HSE06 hybrid DFT gives NaHSe (space group C2) (on the lattice of NaHS) a calculated minimum vertical band gap of 3.776 eV.
DD-RSH-CAM gives HfZr₂SiC₄ (space group P3m1) (at a pressure of 10 GPa) a calculated minimum vertical band gap of 1.484 eV.
HSE06 hybrid DFT predicts that CsK5Bi2 (space group P3m1) has a calculated minimum vertical band gap of 0.500 eV.
r2SCAN0 gives Mg₃VO₄ (space group P2/c) ((100) in-plane biaxial strain of -3.6%, no out-of-plane cell relaxation) a calculated minimum vertical band gap of 5.342 eV and a maximum local spin moment of 2.587 μB.
HSE06 hybrid DFT predicts that BeNa₂SiTeSe₃ (space group P1) has a calculated minimum vertical band gap of 3.449 eV.
DD-RSH-CAM predicts that RbKMg₂P₂ (space group P4mm) has a calculated minimum vertical band gap of 2.628 eV.
GGA-PBEsol predicts that CoAsS (space group Pca21) has a calculated minimum vertical band gap of 1.042 eV.
HSE06 hybrid DFT predicts that ScInSSe (space group R3m) has a calculated minimum vertical band gap of 1.995 eV.
HSE06+D3 predicts that a sheet of ScAgP₂Se₆ (space group P3̄1c) (4L) (remark: doubtful: the cell may not be fully relaxed) has a calculated minimum vertical band gap of 2.666 eV.
r2SCAN+D3(BJ) gives Cs₂NaNF₆ (space group Fm3̄m) a calculated minimum vertical band gap of 3.275 eV.
r2SCAN meta-GGA gives TiMnCoSn (space group F-43m) (-1.5% biaxial strain in the (001) plane) (remark: doubtful: the gap is so narrow that the bands may be crossed or inverted) a calculated minimum vertical band gap of 0.258 eV.
HSE06 hybrid DFT gives Ba₅SrS₂Se₄ (space group C2/m) a calculated minimum vertical band gap of 3.042 eV.
evGW0@r2SCAN predicts that SrCd₂PbTeSe₃ (space group Pm) has a calculated minimum vertical band gap of 2.370 eV.
HSE06 hybrid DFT predicts that ZrSi₃CGe₃ (space group R3m) (remark: doubtful) has a calculated minimum vertical band gap of 1.701 eV.
HSE06 hybrid DFT gives PbPdSe₂O₆ (space group C2/c) a calculated minimum vertical band gap of 3.554 eV and a direction-averaged hole mass m_h (harmonic mean) of 1.367 m_0.
HSE06 hybrid DFT predicts that Hf3PbO8 (space group P-43m) has a calculated minimum vertical band gap of 3.867 eV.
HISS+SOC gives Rh₄Bi₄Se₃S (space group R3) (uniaxial strain ∥ [112̄0]: +1.6%, transverse dimensions constant) a calculated minimum vertical band gap of 1.174 eV, an energy relative to the unstrained structure of 3.296 meV atom⁻¹ and a uniaxial stress (tension positive) of 3.206 GPa.
GLLB-SC gives double perovskite Sr₂AlNbO₆ ((110) plane strained biaxially by -1%) a calculated minimum vertical band gap of 5.433 eV.
B3LYP gives RaSrSTe (space group R3m) (uniaxial [0001] strain of +2%) a calculated minimum vertical band gap of 3.405 eV.
HISS gives MgV2O2F8 (space group C2/m) a calculated minimum vertical band gap of 6.413 eV.
vdW-DF-C09 gives Ba₂CN₂I₂ (space group C2/m) a calculated minimum vertical band gap of 3.857 eV.
r2SCAN0 predicts that Ca3BN3 (space group P4/mmm) has a calculated minimum vertical band gap of 2.262 eV.
HSE06 hybrid DFT gives MgCd4S2Se3 (space group R3m) a calculated minimum vertical band gap of 1.824 eV.
HSE06 hybrid DFT predicts that MgZn2SSe2 (space group I-4m2) (+3% biaxial strain in the (100) plane, other dimensions held) has a calculated minimum vertical band gap of 2.678 eV.
rev-vdW-DF2 gives AuCuF6 (space group R-3) (remark: doubtful: the gap is so narrow that the bands may be crossed or inverted) a calculated minimum vertical band gap of 0.231 eV.
r2SCAN meta-GGA gives chalcopyrite AgGaS₂ ((100) plane strained biaxially by -0.8%) a calculated minimum vertical band gap of 1.565 eV. Experiment gives unstrained AgGaS2 (chalcopyrite, I-42d) a band gap of 2.73 eV (300 K).
HSE06 hybrid DFT predicts that Pb₂ZnS₃ (space group Amm2) has a calculated minimum vertical band gap of 1.573 eV.
rev-vdW-DF2 predicts that HfZr3S4Se4 (space group P3m1) has a calculated minimum vertical band gap of 0.598 eV.
HSE06 hybrid DFT predicts that Zn₃NCl₂I (space group Pm) has a calculated minimum vertical band gap of 2.523 eV.
WC gives Ba₅Se₄Te (space group I4/m) a calculated minimum vertical band gap of 1.871 eV.
r2SCAN meta-GGA gives LiPbNO (space group R3m) a calculated minimum vertical band gap of 0.217 eV.
HSE06 hybrid DFT predicts that AgCuMgSnTe₄ (space group I4̄) (uniaxial [001] strain of -2%) has a calculated minimum vertical band gap of 0.910 eV, an energy relative to the unstrained structure of 1.121 meV atom⁻¹ and a uniaxial stress (tension positive) of -0.550 GPa.